DFT results

formula & space group & functional & number of electrons in occupied 2p states per F atom & occupied F 2p band center relative to the Fermi level [eV] \\
\hline
AgTeF6 & P-31c & r2SCAN meta-GGA & 5.5 & -5.09 \\